CdCrSi$_{4}$O$_{10}$ in #130 by vdW-DF-cx -> CBM effective mass 0.56 m_0
C$_{14}$H$_{10}$F$_{3}$NO in #2 by r2SCAN+rVV10 -> CBM effective mass 6.00 m_0
Zn$_{2}$Cd$_{2}$S$_{2}$SeTe in #38 by mBJ -> CBM effective mass 0.21 m_0
Pb$_{2}$(IO$_{3}$)(PO$_{4}$) in #14 by r2SCAN -> CBM effective mass 1.50 m_0
Sr$_{6}$PN$_{2}$I$_{3}$ in #12 by r2SCAN+rVV10 -> CBM effective mass 0.55 m_0
Sr$_{6}$CaSn(BO$_{3}$)$_{6}$ in #148 by r2SCAN -> CBM effective mass 0.71 m_0
CsMnInCl$_{4}$ in #11 by r2SCAN+U+rVV10 -> CBM effective mass 1.10 m_0
Mg$_{30}$MnTiO$_{32}$ in #123 by r2SCAN+U -> CBM effective mass 0.37 m_0
La$_{2}$FeSbO$_{7}$ in #74 by r2SCAN+U -> CBM effective mass 2.10 m_0
C$_{12}$H$_{10}$Cl$_{2}$HgN$_{2}$O$_{4}$ in #2 by r2SCAN+rVV10 -> CBM effective mass 5.80 m_0
La$_{2}$WN$_{4}$ in #70 by r2SCAN -> CBM effective mass 0.46 m_0
Fr$_{2}$LiYI$_{6}$ in #225 by r2SCAN+rVV10 -> CBM effective mass 1.30 m_0
C$_{6}$H$_{4}$Br$_{2}$ClN in #14 by r2SCAN+rVV10 -> CBM effective mass 3.00 m_0
NICl6 in P-421m by HSE06+D3 (remark: doubtful) -> CBM effective mass 2.31 m_0
alpha-lead(II) oxide by r2SCAN+rVV10 -> CBM effective mass 0.32 m_0
C$_{15}$H$_{16}$AlN$_{3}$O in #2 by r2SCAN+rVV10 -> CBM effective mass 4.20 m_0
C$_{6}$H$_{7}$BrN$_{2}$O$_{2}$ in #43 by r2SCAN+rVV10 -> CBM effective mass 7.60 m_0
Cs2TlHCl6 in I4mm by r2SCAN+rVV10 -> CBM effective mass 0.64 m_0
Ga$_{2}$Al$_{3}$Sb$_{2}$P$_{3}$ in #8 by r2SCAN -> CBM effective mass 0.38 m_0
MnGa2MoO8 in Cmmm by r2SCAN+U -> CBM effective mass 0.81 m_0
zinc-blende gallium nitride in #216, +1.6% strain along [110], no Poisson relaxation by r2SCAN -> CBM effective mass 0.16 m_0 [experiment: unstrained GaN (zincblende, F-43m): electron mass = 0.15 m_e]
CaSnO$_{2}$S in #99 by r2SCAN -> CBM effective mass 0.21 m_0
Ca$_{3}$DyBi$_{3}$ in #9 by r2SCAN+rVV10 -> CBM effective mass 1.30 m_0
Cs2Rb2OAt2 in I4/mmm by LDA -> CBM effective mass 0.26 m_0